Crystal	Symmetry	Case	Method	Result
Bi3PtO7	C2221	(010) surface, ending in half a plane of O over 2 Bi, half a plane of O and 4 O	r2SCAN	outward displacement of the outermost O atoms relative to the slab centre -0.46 Å
CsAuTe	Pmma	(012) surface, ending in Te over Cs	r2SCAN+rVV10	outward displacement of the outermost Te atoms relative to the slab centre -0.10 Å
(112)-oriented Zn2InGa2 surface	#139	Zn-terminated, with InGa2 beneath	r2SCAN	outward displacement of the outermost Zn atoms relative to the slab centre -0.32 Å
AlVO3	P-1	(100) surface, ending in O over O and AlV	r2SCAN+U	outward displacement of the outermost O atoms relative to the slab centre -0.11 Å